{"compound": "BaCu2SnSe4", "space_group": "Ama2", "method": "r2SCAN+rVV10", "magnetic moment [μB per formula unit]": 0.00}
{"compound": "defect chalcopyrite CdIn2Te4", "space_group": "I-4", "method": "HSEsol", "net magnetic moment [μB/formula unit]": 0.00}
{"compound": "MgPd2Ga", "space_group": "Fm-3m", "method": "DFT (r2SCAN)", "total spin moment per formula unit [μB]": 0.00}
{"compound": "BeAl3ZrN5", "space_group": "R3m", "method": "DFT (r2SCAN)", "magnetic moment [μB/formula unit]": 0.00}
{"compound": "fergusonite yttrium niobate", "space_group": "No. 15", "method": "DFT (r2SCAN)", "total magnetic moment [μB/formula unit]": 0.00}
{"compound": "VMn2PdP2", "space_group": "No. 26", "method": "DFT (r2SCAN)", "remark": "the magnetic order is undecided", "total magnetization [μB per formula unit]": 0.00}
{"compound": "Mg3MnN2O", "space_group": "No. 123", "method": "DFT (PBEsol)", "remark": "another spin order may be lower", "total spin moment per formula unit [μB]": 2.73}
{"compound": "Ti2Ga", "space_group": "P63/mmc", "method": "vdW-DF3-opt2", "net magnetic moment [μB/formula unit]": 0.00}
{"compound": "ZnNiOS", "space_group": "P63mc", "method": "DFT (r2SCAN)", "magnetic moment [μB/formula unit]": 0.00}
{"compound": "W7Ge3", "space_group": "No. 84", "method": "DFT (r2SCAN)", "net magnetic moment [μB per formula unit]": 0.00}
{"compound": "BaZnGeSe4", "space_group": "No. 40", "method": "r2SCAN+rVV10", "net moment [μB/formula unit]": 0.00}
{"compound": "Li2SrGeS4", "space_group": "I-42m", "method": "HSE06+D3", "magnetic moment [μB per formula unit]": 0.00}
{"compound": "Nb5CrMn4", "space_group": "No. 123", "method": "DFT (PBEsol)", "magnetic moment [μB/formula unit]": 0.40}
{"compound": "Cr3Si-type Mo3Pt", "method": "DFT (r2SCAN)", "magnetic moment [μB per formula unit]": 0.00}
{"compound": "CoNi2Zn", "space_group": "No. 166", "method": "DFT (r2SCAN)", "remark": "another spin order may be lower", "magnetic moment per formula unit [μB]": 2.95}
{"compound": "NaAgF2", "space_group": "No. 194", "method": "r2SCAN+U", "total spin moment per formula unit [μB]": 0.00}